Crystal & Space group & Case & Method & Result \\
\hline
cubic perovskite BaMoO3 & Pm-3m & double counting: following, bands: r2scan, kelvin: 600 & r2SCAN+DMFT at 600 K, paramagnetic & paramagnet's gap by DMFT 0.0 eV \\
Ag2AuSbTe4 & P2/m & - & r2SCAN+rVV10 & interband ε2 (3 eV) 13; interband ε2 (5 eV) 4.5 \\
MgHfZnIn & Pmmm & - & r2SCAN meta-GGA & electrons per atom (filled shells, In 5p) 2.9; band centre from the Fermi level (filled shells, In 5p) -2.91 eV \\
K(NH3)2NH2 & C222_1 & (100) surface, terminated by a half-occupied layer of K over 2 H, from the bulk band edges & r2SCAN+rVV10 & surface ionization energy 3.24 eV \\